monoclinic Cm2Br5 (space group #11)
functional: r²SCAN+rVV10
average Bader charge of Cm: 1.68 e
average net Bader charge per Br atom: -0.67 e

monoclinic ordered AgGa0.25Al0.75 (space group #12)
functional: r2SCAN
average net Bader charge per Ag atom: -0.57 e
average net Bader charge per Ga atom: -0.07 e
average net Bader charge per Al atom: 0.78 e

tetragonal PdAuZn2 (space group #123)
functional: r2SCAN
average net Bader charge per Pd atom: -0.48 e
average net Bader charge per Au atom: -0.62 e
average net Bader charge per Zn atom: 0.55 e

hexagonal Rb3Ir2H9 (space group #194)
functional: r2SCAN
average net Bader charge per Rb atom: 0.83 e
average net Bader charge per Ir atom: 0.13 e
average net Bader charge per H atom: -0.31 e

hexagonal Hf2PdZn3 (space group #191)
functional: r2SCAN
average net Bader charge per Hf atom: 1.45 e
average net Bader charge per Pd atom: -1.24 e
average net Bader charge per Zn atom: -0.55 e

orthorhombic HoCuO3 (space group #57)
functional: r2SCAN
average net Bader charge per Ho atom: 2.24 e
average net Bader charge per Cu atom: 1.26 e
average net Bader charge per O atom: -1.17 e

monoclinic Tl2Cd3Cl8 (space group #12)
functional: r²SCAN+rVV10
average net Bader charge per Tl atom: 0.78 e
average net Bader charge per Cd atom: 1.22 e
average net Bader charge per Cl atom: -0.65 e

monoclinic ordered La2Sn0.5Si0.5 (space group #11)
functional: r2SCAN
average net Bader charge per La atom: 0.94 e
average net Bader charge per Sn atom: -1.86 e
average net Bader charge per Si atom: -1.92 e

triclinic BaAg(SO4)2 (space group #2)
functional: r2SCAN
average net Bader charge per Ag atom: 1.19 e
average net Bader charge per Ba atom: 1.72 e
average net Bader charge per S atom: 4.04 e
average net Bader charge per O atom: -1.37 e

monoclinic CaZnSi2O6 (space group #15)
functional: r2SCAN
average net Bader charge per Ca atom: 1.62 e
average net Bader charge per Zn atom: 1.35 e
average net Bader charge per Si atom: 3.33 e
average net Bader charge per O atom: -1.61 e

tetragonal Zr9Pt11 (space group #87)
functional: r2SCAN
average net Bader charge per Zr atom: 1.82 e
average net Bader charge per Pt atom: -1.49 e

Sr2Ag3Zn4Sn (space group P-4m2)
functional: r2SCAN
average net Bader charge per Sr atom: 1.41 e
average net Bader charge per Ag atom: -0.68 e
average net Bader charge per Zn atom: -0.10 e
average net Bader charge per Sn atom: -0.38 e